Calculated properties

Within r2SCAN + SOC, TaFeCo (#74) is found to have a m<sub>L</sub>(Fe) with spins along the c direction of 0.071 Bohr magnetons, a m<sub>L</sub>(Co) with spins along the c direction of 0.124 Bohr magnetons, a Ta orbital moment for magnetization along the b axis of -0.028 Bohr magnetons, a Fe orbital moment for magnetization along the b axis of 0.071 Bohr magnetons and a Co orbital moment for magnetization along the b axis of 0.110 Bohr magnetons.

Within r²SCAN, Sc<sub>2</sub>Hf<sub>4</sub>Ga<sub>3</sub>N<sub>3</sub> (#15) is found to have a first-neighbor distance r(Hf–N) of 2.21 Å, a first-neighbor distance r(Sc–N) of 2.25 Å and a first-neighbor distance r(Hf–Ga) of 2.87 Å.

Nitrogen substituting for oxygen (N<sub>O</sub>) in calcium zinc oxysulfide (CaZnOS) (#186) was studied in HSE, where its ε(+/0) − E<sub>v</sub> equals 0.45 eV, its E<sub>c</sub> − ε(+/0) equals 3.59 eV, its ε(0/−) − E<sub>v</sub> equals 1.90 eV and its E<sub>c</sub> − ε(0/−) equals 2.14 eV.

wurtzite ZnS (P63mc) (+1.2% shear strain between [1-100] and [11-20]) was studied in r²SCAN, where its calculated energy band gap equals 2.76 eV. Measurements on unstrained ZnS (2H, P63mc) find a band gap of 3.91 eV (2 K, gap at Gamma).

P-type transport in SrBiSbO<sub>6</sub> (#163) was studied in r2SCAN + SOC (remark: The holes are so heavy that they may hop rather than move in bands, which the calculation assumes), where its maximum S²σ/τ at 300 K equals 11 ×10¹⁰ W/(m K² s), its maximum S²σ/τ at 600 K equals 14 ×10¹⁰ W/(m K² s) and its maximum S²σ/τ at 900 K equals 13 ×10¹⁰ W/(m K² s).

Within r²SCAN, the (110) face of V<sub>3</sub>W (#225) (t<sub>film</sub> = 10.6 Å) is found to have a DOS within ~0.2 eV of E<sub>F</sub> of 1.237 states/eV per atom.

Within r2SCAN+rVV10, C<sub>7</sub>H<sub>4</sub>O<sub>3</sub>Pb (#14) is found to have a first-neighbor distance r(H–C) of 1.08 Å, a first-neighbor distance r(C–O) of 1.25 Å, a distance between nearest carbon atoms of 1.38 Å and a first-neighbor distance r(Pb–O) of 2.30 Å.

Within r2SCAN+rVV10, C<sub>10</sub>H<sub>21</sub>Cl<sub>2</sub>N<sub>3</sub>OPt (#2) is found to have an electron effective mass m<sub>n</sub>* (density of states) of 6.1 m_e, an effective DOS N<sub>c</sub> (T = 300 K) of 3.8e+20 cm^-3, an energy offset of the second conduction band from the first of 0.01 eV, a m<sub>h</sub>* of 33 m_e, a m<sub>h</sub>* (DOS) of 14 m_e and an effective density of states for holes at T = 300 K of 1.3e+21 cm^-3.